DFT results

compound & symmetry & functional & states at the Fermi level [per eV per atom] \\
\hline
orthorhombic LaMgPd & Pnma, #62 & r2SCAN & 0.70 \\
Mg6In5Ga & Cmmm & r2SCAN & 0.37 \\
orthorhombic Mg₂Ir₂B & Cmmm, #65 & r2SCAN & 0.15 \\
trigonal LaAu₂ZnGa₂ & P3̄m1, #164 & r2SCAN & 0.45 \\
monoclinic Y₃Cu₄Al₂ & C2/m, #12 & r2SCAN & 0.64 \\
monoclinic FeRh₆Ga & C2/m, #12 & r2SCAN & 0.73 \\
monoclinic Mg₂Rh₃Ga₂ & C2/m, #12 & r2SCAN & 0.41 \\
orthorhombic Ca₂Ni & Cmcm, #63 & r2SCAN & 0.60 \\
cubic Au₆InO₈Cl & Fm3̄m, #225 & r2SCAN & 0.43 \\
tetragonal MoNi₆Pd & P4/mmm, #123 & r2SCAN & 0.57 \\
orthorhombic HfZr₂Rh₂PdAl₃ & Amm2, #38 & r2SCAN & 0.47 \\
cubic MnPdCuGa & F4̄3m, #216 & r2SCAN & 0.36 \\
TiMnAs2 & P-3m1 & r2SCAN & 0.43 \\
Pb3SnSe4 & P4/mmm & r2SCAN+rVV10 & 0.004 \\
tetragonal Mn₃FeNi₁₂ & P4/mmm, #123 & r2SCAN & 0.40 \\
tetragonal La₂Pd₄GeSb₃ & P4̄m2, #115 & r2SCAN & 0.41 \\